a-Zr63Ta37 (at.%) by DFT (r2SCAN) (remark: a learned potential made the glass) -> density 9.637 g/cm³, mean coordination 12.453, mean bond length 3.127 Å, formation energy 0.178 eV/atom
RbTlZn2P2 (P-3m1) by DFT-PBEsol -> shear modulus (Hill average) 27.39 GPa, Young's modulus (Hill average) 68.11 GPa, elastic constant C11 114.5 GPa, elastic constant C12 39.46 GPa, elastic constant C13 17.14 GPa
CuMnOSe (P4/nmm) by DFT (r2SCAN) -> log moment slope with log volume 0.06, hydrostatic bulk modulus 27.7 GPa
Ba2Mn3Sb2O2 (I4/mmm), neutral O vacancy (VO), O-rich limit by DFT (r2SCAN) -> unrelaxed formation energy 5.40 eV, change of net moment 0.8 μB
Fe3CoSi4(21-31) (R3) by DFT (r2SCAN) -> surface energy 2.30 J/m2
SrScO(AsO4) (C2/c), electrons by r²SCAN+SOC -> highest power factor over relaxation time (300 K) 2.9 ×10¹⁰ W/(m K² s), highest power factor over relaxation time (600 K) 7.9 ×10¹⁰ W/(m K² s), highest power factor over relaxation time (900 K) 14 ×10¹⁰ W/(m K² s)
Ti2PoO6 (C2/m) by r²SCANh -> volume 12.3 Å³/atom
Sr4AgGa3 (Pmm2) by DFT (r2SCAN) -> permittivity at 633 nm (ε1) -3.2, permittivity at 633 nm (ε2) 9.9
HfTa2N (P4/nmm) by DFT (r2SCAN) -> field gradient Vzz (Hf) -20.9 ×10²¹ V/m², field gradient's asymmetry (Hf) 0.00, quadrupole coupling size (Hf) 1705 MHz, highest NQR line (Hf) 365 MHz, field gradient Vzz (N) -2.30 ×10²¹ V/m², field gradient's asymmetry (N) 0.00
HgZnAs4 (Pc) by r²SCAN+rVV10 -> formation energy -0.06 eV/atom
melt-quenched amorphous Ge44Sb20Se36 (at.%) by r²SCAN+rVV10 (remark: a learned potential made the glass) -> density 5.13 g/cm³
Mg4CuZn (I422) by DFT (r2SCAN) -> permittivity at 633 nm (ε1) -27, permittivity at 633 nm (ε2) 13